Simulation summary

| formula | symmetry | method | result |
|---|---|---|---|
| K2Tl3I7 | P2/m, #10 | HSE06 | calculated E_g 1.55 eV |
| Gd(OH)3·H2O | P2_1, #4 | r²SCAN+rVV10 | calculated lowest direct bandgap 4.97 eV |
| CaFeO2Br | Cmcm, #63 | r²SCAN+rVV10 | maximum on-site magnetic moment 3.66 μB; net magnetization 0.00 T; E(lowest non-FM order) − E(FM) -159 meV per magnetic atom |
| LiIrB | Fddd | PBE | volumetric mass density 9.26 g/cc; E_coh 5.38 eV atom⁻¹; D(E_F) 0.18 per eV per atom |